compound & space group & method & result \\
\hline
K3Fe2Co10As36 & P-3 & r2SCAN, harmonic & ratio of the lowest phonon gap's upper edge to its lower (1 if there is no gap) by r2SCAN 1; zero-point energy by r2SCAN 38.5 meV per atom; vibrational entropy at 298 K by r2SCAN 1397 J/(mol K) \\
NbVAu & P-1 & r2SCAN meta-GGA & energy above hull 87 meV/atom; cohesive energy 4.92 eV/atom; states at Fermi level 0.76 per eV per atom; unenhanced Sommerfeld coefficient 5.40 mJ/(mol K²); density 11.53 g/cm³; formation energy with spin-orbit coupling -0.097 eV/atom \\